When KLaO6Sn2 (space group Fm-3m) is calculated with PBEsol, the volume of the conventional unit cell is 530.6 Å³, the number of formula units Z is 4 and the volume per atom is 13.27 Å³.